- Tb3Eu2CuBi3 (P63/mcm): PBE+U conventional cell volume (Z = 2) 531.4 Å³, volume per atom 29.52 Å³
- monoclinic WSnSr₂O₆ (P2₁, #4): r²SCAN conventional cell volume 296.0 Å³, number of formula units Z 2, volume per atom 14.80 Å³